First-principles data

Li5O4Sb (P2_1/m, no. 11) / r2SCAN shifted to the HSE06 gap / refractive index at 589 nm at 25° to the c axis 1.85 / n (E ∥ b, λ = 589 nm) 1.94 / refractive index n at 38° from [100] (λ = 589 nm) 1.96